DFT results

With r²SCAN, we obtain for InPd9Cr2 [#123] a formation energy of -0.26 eV per atom.
With HSE06 with spin–orbit coupling, we obtain for OsSbTe [#14] a undoped conductivity over relaxation time (900 K) of 0.0024 ×10¹⁸ per Ω m s.
Calculations on the (311) surface of Mg2MoO4 [Fd-3m] with r²SCAN (remark: may be polar) yield a surface energy of 1.35 J/m².
With r²SCAN, we obtain for Ir3Ni3Zr2 [#47] a states at Fermi level with spin-orbit coupling of 0.52 per eV per atom and a cohesive energy with spin-orbit coupling of 6.11 eV/atom.
Calculations on Np3CeRb4S8 [#166] with r²SCAN+rVV10 yield a sizes of spin moments (with spin-orbit coupling, Ce) of 1.03 μB, a sizes of spin moments (with spin-orbit coupling, Np) of 3.51 μB and a net spin moment (with spin-orbit coupling) of 12.60 μB per formula unit.
With r²SCAN, we obtain for CsRbK2Au2Sb2 [Pm] (-1.5% biaxial strain in the (001) plane) a lattice constant a of 6.467 Å, a lattice constant b of 6.810 Å, a lattice constant c of 7.087 Å, a density of 5.233 g/cm³, a mean distance to the nearest neighbour of 3.129 Å and a shortest distance from Au to its first shell of neighbours of 2.658 Å.
With r²SCAN+U, we obtain for CuMg2P2O8 [#2] a mean spins with what they induce (Cu) of 1 μB.
With HSE06, we obtain for the (V_O + N_O) complex in anatase TiO2 [#141] (remark: N_O–v_O(+7) may not be converged; a level of N_O–v_O may be missing; shallow levels aren't counted) a highest stable charge of 7 e.